| Compound | Symmetry | Theory | Remark | Result |
|---|---|---|---|---|
| Cu2HgSiTe4 | Pmn21 | r2SCAN+rVV10 | - | total spin moment per formula unit 0.00 μB |
| Ta-Mn compound TaMn2 | Fd-3m | r²SCAN | - | net magnetic moment 0.00 μB/formula unit |
| Hf-Nb-Mn-Fe compound HfNbMnFe | P4mm | r²SCAN | - | net moment per formula unit 0.00 μB |
| potassium palladium telluride K2Pd3Te4 | Fmmm | r2SCAN+rVV10 | - | net magnetic moment per f.u. 0.00 μ_B |
| sodium indate | R-3m | r²SCAN | - | magnetic moment per formula unit 0.00 μB |
| La2(CN2)NCl | Cmmm | r²SCAN | - | magnetic moment 0.00 μB/formula unit |
| sodium bismuth copper fluoride NaBiCu2F8 | I422 | r²SCAN | - | net magnetic moment 0.00 μB per formula unit |
| scandium lanthanum iron oxide ScLa2FeO6 | R-3 | GGA-PBEsol | not the ground state; doubtful | total magnetic moment 5.0 μB/formula unit |
| scandium iron sulfide ScFeS3 | Pm-3m | AM05 | doubtful; another spin order may be lower | net moment per formula unit 2.57 μB |
| rock-salt sodium hydride | - | r²SCAN | - | net magnetic moment per f.u. 0.00 μ_B |
| Mg-Zr-In compound Mg2ZrIn3 | P4/mmm | r²SCAN | - | magnetic moment 0.00 μB per formula unit |
| AgCu2Se2 | Pmma | r2SCAN+rVV10 | - | magnetic moment per formula unit 0.00 μB |
| cesium sodium iodide Cs4NaI3 | Pm-3m | GGA-PBE | - | net moment per formula unit 0.00 μB |
| beryllium cobalt oxide BeCoO2 | I-42d | r2SCAN+U | - | magnetic moment 0.00 μB per formula unit |
| Zn3Ni36RhO40 | P-1 | HSE | the magnetic order is undecided | net moment 7.00 μB/formula unit |
| barium strontium ruthenium oxide Ba3SrRu2O9 | P-3m1 | GGA-PBEsol | doubtful; other calculations of this phase find no net moment | total magnetic moment 0.69 μB/formula unit |
| nickel tin oxide Ni3SnO6 | R3 | r²SCAN | another spin order may be lower | net magnetic moment 4.0 μB/formula unit |
| PtPdVSi | Pmc21 | GGA-PBE | another spin order may be lower | magnetic moment per formula unit 1.30 μB |
| GeNi2O4 | Fd-3m | RPBE | other calculations of this phase find no net moment | magnetic moment 3.88 μB/formula unit |
| PaP2 | C2/m | r²SCAN | - | total magnetic moment 0.00 μB/formula unit |
| hafnium cobalt platinum silicide Hf2CoPt3Si4 | C222 | LDA | doubtful: the smearing may have much effect on the result | total magnetic moment 0.23 μB/formula unit |
| La-Pt-Bi compound La3Pt8Bi | R3m | r²SCAN | - | net magnetic moment per f.u. 0.00 μ_B |
| Ni-Ga compound NiGa2 | Fm-3m | GGA-PBEsol | - | net magnetic moment 0.00 μB/formula unit |
| rubidium sodium nickel fluoride RbNaNi2F6 | Amm2 | r2SCAN+rVV10 | - | total magnetic moment 0.00 μB/formula unit |